First-principles data

At the PBEsol level, Pd2AuCd [P4/mmm] shows a ρ(300 K) of 2.7 micro-ohm cm.

At the PBEsol level, Y2MgAl [P4/mmm] shows a ρ(300 K) of 43.4 micro-ohm cm.

According to PBEsol+SOC, cubic Laves phase ThMg2 has a ρ(300 K) of 55.0 micro-ohm cm.

According to r2SCAN, MgRhZn [Imma, orthorhombic] has a ρ(300 K) of 9.8 micro-ohm cm.

At the r2SCAN level, MgPt2In [P4/mmm, tetragonal] shows a ρ(300 K) of 3.9 micro-ohm cm.

At the PBEsol level, LaZnGe [Imma, orthorhombic] shows a ρ(300 K) of 60.2 micro-ohm cm.

According to PBEsol, LuFe2B2 [I4/mmm] has a ρ(300 K) of 30.0 micro-ohm cm.

At the r2SCAN level, V4Al3 [I4/mmm, tetragonal] shows a ρ(300 K) of 20.0 micro-ohm cm.

At the r2SCAN level, CaPtN [P42/mmc] shows a ρ(300 K) of 5.0 micro-ohm cm.

According to PBEsol, Ru7Ir [Fmm2, orthorhombic] has a ρ(300 K) of 6.9 micro-ohm cm.

At the PBEsol+SOC level, tantalum hemicarbide (Ta2C) [Pnnm, orthorhombic] shows a ρ(300 K) of 34.0 micro-ohm cm. As measured, Ta2C (hexagonal) has a resistivity of 80 μΩ cm.

According to PBEsol, CoAgSn2 [P-3m1, trigonal] has a ρ(300 K) of 13.6 micro-ohm cm.